Calculated properties

Task: estimate the HSE06 result for a (10-11)-oriented In7 Te10 surface (R32) (terminated by InTe1.5 (out of In2Te2), with Te beneath, from the bulk band edges).
Answer: surface electron affinity 3.98 eV

Q: What does optB88-vdW give for a (11-20)-oriented La1 Li2 Na1 P2 surface (P-3m1) (8.6 Å thick layer)?
A: The surface electron affinity is 2.52 eV.

Task: estimate the r2SCAN+rVV10 result for a (1 1 0)-oriented Al1 In7 Sb8 surface (F-43m) (In3AlSb4-terminated, with In4Sb4 beneath, from the bulk band edges).
Answer: surface electron affinity 4.44 eV

Q: What does r2SCAN+rVV10 give for a (2 1 0)-oriented Be1 Te4 Zn3 surface (P-43m) (terminated by a half-occupied layer of Zn, with Te, Zn (out of ZnBe) and Te beneath, from the bulk band edges)?
A: The surface electron affinity is 2.72 eV.

Q: What does r2SCAN+U give for a (01-12)-oriented C2 Ca1 Ni1 O6 surface (R-3) (C-terminated, with O beneath, from the bulk band edges)?
A: The surface electron affinity is 3.47 eV.

Q: What does HSE06 give for a (11-20)-oriented Bi1 Cl6 Cs1 Mn1 surface (P312) (6.8 Å thick layer)?
A: The surface electron affinity is 2.90 eV.

Task: estimate the r2SCAN+rVV10 result for a (0 1 0)-oriented Cl5 N1 Si2 surface (P21/c) (Cl-terminated, with Cl and Cl beneath, from the bulk band edges).
Answer: surface electron affinity 1.86 eV

Task: estimate the HSE06 result for a (1 0 1)-oriented Cu3Mn2F12·12H2O surface (P-1) (terminated by 4 H, with 2 F beneath, from the bulk band edges).
Answer: surface electron affinity 3.58 eV

Task: estimate the HSEsol result for a (0 1 0)-oriented Cs2 S1 Te2 Zn2 surface (C2/m) (11.0 Å thick layer).
Answer: surface electron affinity 2.19 eV

Q: What does PBEsol give for a (1 0 0)-oriented Hf1 O6 Sc1 Ta1 surface (P42nm) (9.6 Å thick layer)?
A: The surface electron affinity is 4.15 eV.

Q: What does HSE06 give for a (0 1 0)-oriented Fe1 O8 Sb1 Sr4 surface (Cmmm) (terminated by 2 O, with 2 Sr beneath, from the bulk band edges)?
A: The surface electron affinity is 0.76 eV.

Task: estimate the r2SCAN+rVV10 result for a (1 0 -2)-oriented C6H6CuN8O4 surface (P21/c) (terminated by a half-occupied layer of H, with a half-occupied layer of H and CH beneath, from the bulk band edges).
Answer: surface electron affinity 3.96 eV

Q: What does r2SCAN give for a (0 1 0)-oriented Ba6 O1 Si2 surface (P21/c) (Ba-terminated, with Ba and Si beneath, from the bulk band edges)?
A: The surface electron affinity is 1.79 eV.

Task: estimate the LDA result for a (3 1 1)-oriented fluorite CaF2 surface (9.8 Å thick layer).
Answer: surface electron affinity 1.88 eV

Q: What does r2SCAN give for a (3 1 1)-oriented half-Heusler ScPtSb surface (F-43m) (terminated by a half-occupied layer of Sc, with Sb beneath, from the bulk band edges)?
A: The surface electron affinity is 2.80 eV.

Task: estimate the r2SCAN result for the (001) surface of CoAsTe (P213) (11.8 Å film).
Answer: surface electron affinity 4.61 eV

Q: What does r2SCAN give for a (1 1 -1)-oriented Ge2 O6 Zr1 surface (C2/c) (O-terminated, with Ge beneath, from the bulk band edges)?
A: The surface electron affinity is 3.73 eV.

Q: What does r2SCAN give for the (001) surface of K4P2S6·4H2O (P21/c) (ending in O (out of SO) over S (out of SO) and 2 H, from the bulk band edges)?
A: The surface electron affinity is 1.80 eV.

Q: What does r2SCAN give for a (1 0 0)-oriented K2NiF4-type Rb2MgF4 surface (I4/mmm) (Rb2MgF4-terminated, with Rb2MgF4 beneath, from the bulk band edges)?
A: The surface electron affinity is -0.26 eV.

Q: What does HSE06 give for a (1 0 0)-oriented δ-SrSiO3 surface (O-terminated, with O and Sr beneath, from the bulk band edges)?
A: The surface electron affinity is 1.73 eV.

Q: What does HSE06 give for a (0001)-oriented S2 Ti1 surface (P63/mmc) (S-terminated, with Ti beneath, from the bulk band edges)?
A: The surface electron affinity is 5.69 eV.

Task: estimate the r2SCAN result for a (1 0 1)-oriented Cu1 Li2 O2 surface (Immm) (Cu-terminated, with Li beneath, from the bulk band edges).
Answer: surface electron affinity 3.39 eV

Task: estimate the r2SCAN+rVV10 result for a (1 1 0)-oriented B2 C1 S1 surface (I-42d) (7.3 Å thick layer).
Answer: surface electron affinity 4.28 eV

Task: estimate the HSE06 result for a (1 1 0)-oriented weberite-type Gd3NbO7 surface (C2221) (O-terminated, with 2 O beneath, from the bulk band edges).
Answer: surface electron affinity 2.56 eV

Task: estimate the r2SCAN result for the (001) surface of K2HgCl4·H2O (Pbam) (ending in K2Cl2 over 2 H, from the bulk band edges).
Answer: surface electron affinity 2.76 eV

Q: What does TASK give for a (0 1 0)-oriented Ag1 Br4 H2 Rb1 surface (I222) (4.0 Å thick layer)?
A: The surface electron affinity is 0.97 eV.

Q: What does r2SCAN give for a (0001)-oriented Ba3 Mg1 O9 Sb2 surface (P63/mmc) (terminated by a half-occupied layer of Mg, with BaO3 beneath, from the bulk band edges)?
A: The surface electron affinity is 1.04 eV.

Q: What does r2SCAN give for a (10-110)-oriented Ba1 C2 N2 O2 surface (R-3c) (O-terminated, with N beneath, from the bulk band edges)?
A: The surface electron affinity is 1.17 eV.

Task: estimate the HISS result for a (1 0 0)-oriented Ge1 Si2 Sn1 surface (Fmm2) (12.1 Å slab, dangling bonds saturated with H).
Answer: surface electron affinity 3.62 eV

Q: What does HSE06 give for the (101) surface of Ba2GeSb4S10 (P42/mbc) (ending in S over half a plane of Ba, half a plane of S, half a plane of Ba, SbS, Sb and SbS, from the bulk band edges)?
A: The surface electron affinity is 3.17 eV.

Task: estimate the HSE06 result for the (11-20) surface of HgZn3S3Te (P3m1) (10.0 Å film).
Answer: surface electron affinity 3.87 eV

Q: What does HSE06 give for a (0 0 1)-oriented Cu2 Na2 O11 Si4 surface (P-1) (O-terminated, with Cu beneath, from the bulk band edges)?
A: The surface electron affinity is 3.06 eV.